Computed values

cubic yttrium oxide, Al–Hf defect pair (Al_Y–Hf_Y) by DFT-HSE06 => transition level above valence band (+2/+1) 0.63 eV, transition level below conduction band (+2/+1) 5.02 eV, transition level above valence band (+1/0) 5.04 eV, transition level below conduction band (+1/0) 0.62 eV, transition level above valence band (0/-1) 5.30 eV, transition level below conduction band (0/-1) 0.35 eV